Computed values

According to r2SCAN+rVV10, Pd3As2Se8 (space group No. 164) has a bulk elastic modulus of 21 GPa.